Crystal & Symmetry & Theory & Volume [Å³/atom] \\
\hline
SrCaRh2Si2 & P4mm & r2SCAN & 22.3 \\
Ba₅Se₄Te & Immm, #71 & r2SCAN & 38.2 \\
AsAt₃Zn₃ & Pm, #6 & r2SCAN+rVV10 & 32.1 \\
Ag₃Pd₂Sr₄ & C2/m, #12 & r2SCAN & 28.4 \\
K₄Pu₃S₈Sb & R3̄m, #166 & r2SCAN+rVV10 & 26.5 \\
CrIr₅ & P6̄2m, #189 & HISS & 13.3 \\
Ag₅Cu₃ & I4mm, #107 & SCAN+rVV10 & 14.8 \\
Ag₂CoCuO₄ & P2/m, #10 & r2SCAN+U & 11.3 \\